Simulation summary

## C4 Rh1 Sc3 in Immm, orthorhombic
DFT-r2SCAN results
energy above the convex hull: 0.0 meV per atom
E_coh: 6.61 eV per atom
density of states at the Fermi level: 0.31 per eV per atom
band-structure Sommerfeld coefficient γ_band: 5.76 mJ/(mol K²)
ρ: 5.12 g/cc

## MgTiAuPt in F-43m
PBEsol+DMFT results
Sommerfeld constant: 8.212 mJ/(mol K²)

## O4 Sc1 V1 in Cmcm, orthorhombic
DFT-r2SCAN results
lowest Γ-point phonon frequency excluding acoustic modes (imaginary reported as negative): 142.1 1/cm
coefficient of linear expansion at room temperature averaged over the three principal axes: 4.950 10⁻⁶/K
heat-capacity-weighted average of the mode Grüneisen parameters at room temperature: 0.551
isobaric heat capacity at room temperature: 108.78 J/(mol K)
entropy at 298.15 K: 104.22 J/(mol K)
experiment: O4 Sc1 V1 (zircon, I41/amd): linear thermal expansion coefficient = 3.9 10⁻⁶/K (along a, 293 to 1473 K, high-temperature XRD)

## SrCaN in P3m1
r²SCAN+rVV10 results
energy above the convex hull: 22 meV per atom
E_coh: 3.79 eV per atom
density of states at the Fermi level: 0.27 per eV per atom
band-structure Sommerfeld coefficient γ_band: 1.89 mJ/(mol K²)
ρ: 2.97 g/cc

## Al1 Na1 Te2 in I4/mcm, tetragonal
r²SCAN+rVV10 results
phonon entropy at 50 K: 30.8 J/(mol K)
phonon entropy at 100 K: 72.0 J/(mol K)
phonon entropy at 200 K: 128.8 J/(mol K)
phonon entropy at 298 K: 165.6 J/(mol K)
phonon entropy at 600 K: 233.2 J/(mol K)
phonon entropy at 1000 K: 283.6 J/(mol K)

## Bi2 Ca1 Zn2 in P-3m1, trigonal
r²SCAN+rVV10 results
energy above the convex hull: 59 meV per atom
E_coh: 2.49 eV per atom
density of states at the Fermi level: 0.04 per eV per atom
band-structure Sommerfeld coefficient γ_band: 0.45 mJ/(mol K²)
ρ: 7.27 g/cc
formation energy per atom including spin-orbit coupling: -0.332 eV per atom

## As2 Fe4 Zr1 in P42/mnm, tetragonal
DFT-r2SCAN results
energy above the convex hull: 71 meV per atom
E_coh: 4.65 eV per atom
density of states at the Fermi level: 0.57 per eV per atom
band-structure Sommerfeld coefficient γ_band: 9.45 mJ/(mol K²)
ρ: 7.81 g/cc

## Cu2 Sn7 Sr6 in C2/m, monoclinic
DFT-r2SCAN results
energy above the convex hull: 33 meV per atom
E_coh: 3.38 eV per atom
density of states at the Fermi level: 0.37 per eV per atom
band-structure Sommerfeld coefficient γ_band: 13.1 mJ/(mol K²)
ρ: 5.47 g/cc
formation energy per atom including spin-orbit coupling: -0.624 eV per atom

## Co3 Mn5 in P4/mmm, tetragonal
r²SCAN, harmonic results
r2SCAN first phonon gap ω_top/ω_bottom (no gap = 1): 1
DFT-r2SCAN zero point energy: 39.8 meV per atom
phonon entropy at 298 K calculated with r2SCAN: 209.6 J/(mol K)

## ordered CoGa0.2Al0.8 in P4/mmm, tetragonal
DFT-r2SCAN results
CV at 50 K: 3.8 J/(mol K)
CV at 100 K: 18.6 J/(mol K)
CV at 200 K: 36.8 J/(mol K)
CV at 298 K: 43.2 J/(mol K)
CV at 600 K: 48.0 J/(mol K)
CV at 1000 K: 49.2 J/(mol K)

## melt-quenched amorphous (Nb2O5)0.5(La2O3)0.139(TiO2)0.197(SiO2)0.164
r²SCAN+rVV10 results
remark: a learned potential made the glass
S_vib(300 K): 2.36 k_B per atom
zero point energy EZP: 72.7 meV per atom

## Au1 Ba1 Sb3 in P21/m, monoclinic
r²SCAN+rVV10 results
energy above the convex hull: 88 meV per atom
E_coh: 3.43 eV per atom
density of states at the Fermi level: 0.36 per eV per atom
band-structure Sommerfeld coefficient γ_band: 4.20 mJ/(mol K²)
ρ: 7.94 g/cc
formation energy per atom including spin-orbit coupling: -0.552 eV per atom

## Ca8NiN2 in C2/m
DFT-r2SCAN results
energy above the convex hull: 119 meV per atom
E_coh: 3.20 eV per atom
density of states at the Fermi level: 0.50 per eV per atom
band-structure Sommerfeld coefficient γ_band: 13.0 mJ/(mol K²)
ρ: 2.26 g/cc

## melt-quenched amorphous (In2O3)0.653(ZnO)0.182(ZrO2)0.165
r²SCAN+rVV10 results
remark: a learned potential made the glass
S_vib(300 K): 2.69 k_B per atom
zero point energy EZP: 59.9 meV per atom

## B1 Ca2 Ni6 P1 in R-3m, rhombohedral
DFT-r2SCAN results
energy above the convex hull: 69 meV per atom
E_coh: 4.57 eV per atom
density of states at the Fermi level: 0.60 per eV per atom
band-structure Sommerfeld coefficient γ_band: 14.1 mJ/(mol K²)
ρ: 5.77 g/cc

## Al1 Rh2 Sc1 in Fm-3m, cubic
DFT-r2SCAN results
energy above the convex hull: 0.0 meV per atom
E_coh: 5.79 eV per atom
density of states at the Fermi level: 0.12 per eV per atom
band-structure Sommerfeld coefficient γ_band: 1.08 mJ/(mol K²)
ρ: 7.80 g/cc

## Fe2AlSi in P4/mmm, (110) surface, 15.7 Å film
PBEsol+DMFT results
Sommerfeld constant: 19.112 mJ/(mol K²)

## Nb2PtLi3 in Pmm2
PBEsol+DMFT results
Sommerfeld constant: 10.200 mJ/(mol K²)

## Cu3 S8 Sn3 in R-3m, rhombohedral
DFT-r2SCAN results
energy above the convex hull: 28 meV per atom
E_coh: 3.65 eV per atom
density of states at the Fermi level: 0.25 per eV per atom
band-structure Sommerfeld coefficient γ_band: 8.4 mJ/(mol K²)
ρ: 4.82 g/cc
formation energy per atom including spin-orbit coupling: -0.428 eV per atom

## Ga3 V2 in C2/m, monoclinic
PBEsol+DMFT results
Sommerfeld constant: 6.335 mJ/(mol K²)

## Cr1 Pt1 Te4 in P2/m, monoclinic
r²SCAN+rVV10 results
energy above the convex hull: 10 meV per atom
E_coh: 3.71 eV per atom
density of states at the Fermi level: 0.32 per eV per atom
band-structure Sommerfeld coefficient γ_band: 4.50 mJ/(mol K²)
ρ: 8.17 g/cc
formation energy per atom including spin-orbit coupling: -0.386 eV per atom

## Mg2 O7 S2 in P-1, triclinic
DFT-r2SCAN results
CV at 50 K: 30 J/(mol K)
CV at 100 K: 75 J/(mol K)
CV at 200 K: 141 J/(mol K)
CV at 298 K: 182 J/(mol K)
CV at 600 K: 238 J/(mol K)
CV at 1000 K: 260 J/(mol K)

## Heusler ZrPd2Al in Fm-3m, +1% biaxial strain in the (001) plane
PBEsol+DMFT results
Sommerfeld constant: 6.264 mJ/(mol K²)

## Pt12 Sc3 Ta1 in P4/mmm, tetragonal
DFT-r2SCAN results
energy above the convex hull: 0.0 meV per atom
E_coh: 6.56 eV per atom
density of states at the Fermi level: 0.45 per eV per atom
band-structure Sommerfeld coefficient γ_band: 16.8 mJ/(mol K²)
ρ: 17.54 g/cc
formation energy per atom including spin-orbit coupling: -1.018 eV per atom